{"compound": "Mg4Te3S", "space_group": "P3m1", "method": "r2SCAN, of the electrons alone, at long wavelengths", "birefringence δ": 0.023, "index of refraction": 2.180}
{"compound": "monoclinic Li3Zn2SbO6", "space_group": "C2/m, monoclinic", "method": "r2SCANh, of the electrons alone, at long wavelengths", "birefringence δ": 0.140, "index of refraction": 1.856}
{"compound": "Cs2CdZnAu2Te4", "space_group": "C222", "method": "r2SCANh, of the electrons alone, at long wavelengths", "birefringence δ": 0.369, "index of refraction": 2.336}